Task: estimate the r²SCAN+U result for CeLiFr2Br6 (Fm-3m).
Answer: distance to the next valence band of its spin 1.30 eV and distance to the valence top of the other spin 1.31 eV

Task: estimate the r2SCAN result for 99Ru Mössbauer spectroscopy of Pt2RuTa (I4/mmm).
Answer: isomer shift against Ru metal (Ru) -0.27 mm/s, quadrupole coupling (Ru) -0.67 mm/s, field gradient Vzz (Ru) -8.63 ×10²¹ V/m² and field gradient's asymmetry (Ru) 0.00

Q: What does r²SCAN+rVV10 with HSE06 band edges give for SrF2(111) [Fm-3m] deposited on InSe(0001) [P6_3/mmc]?
A: The valence offset (film less substrate) is -3.86 eV and the conduction offset (film less substrate) is 4.09 eV.

Task: estimate the r2SCAN result for Zr2IrGe2 (C2/m).
Answer: plasma frequency 3.17 eV, rms Fermi velocity 3.70 ×10⁵ m/s, resistivity times mean free path 20.2 ×10⁻¹⁶ Ω m², lowest plasma frequency 2.38 eV, highest plasma frequency 3.55 eV and resistivity times mean free path along best axis 15.4 ×10⁻¹⁶ Ω m²

Task: estimate the r2SCAN result for Zn7Au4La3 (C2/m).
Answer: absorption of a small sphere in water (400 to 700 nm) 20 μm²/μm³ and absorption of a small sphere in water (700 to 1350 nm) 4.4 μm²/μm³

Task: estimate the revPBE+D3 result for Nd2Zr2O7 (Fd-3m) (remark: the highest of several).
Answer: LO phonon at Γ 654 cm⁻¹

Q: What does PBEsol give for a neutral Sc-on-La antisite in La3Y3ScSe8 (R-3m) (30-atom cell, from the pure elements)?
A: The formation energy is 1.03 eV.

Q: What does r2SCAN give for Zn8MgCa3 (R3m)?
A: The resistivity times mean free path along worst axis is 14.0 ×10⁻¹⁶ Ω m².

Q: What does r²SCAN+rVV10 give for C8H11ClCoN3O5P (C2/m)?
A: The energy above hull is 214 meV/atom, the cohesive energy is 4.75 eV/atom and the density is 1.88 g/cm³.

Q: What does r²SCAN+rVV10 give for C11H20N2O4 (P-1)?
A: The gap slope with pressure is 203 meV/GPa, the calculated gap slope with log volume is -2.98 eV, the calculated least direct gap slope with log volume is -3.27 eV and the hydrostatic bulk modulus is 14.7 GPa.

Q: What does r²SCAN+rVV10 give for Fe(110) [Im-3m] on Fe3Si(110) [Fm-3m]?
A: The work of separation is 5.44 J/m², the shortest distance across is 2.40 Å and the contact potential is 0.264 eV.

Task: estimate the PBEsol+DMFT result for Mn3CoMoGe3 (P6322).
Answer: largest lasting moment of a d shell in the paramagnet 3.070 μB and largest instantaneous moment of a d shell 3.331 μB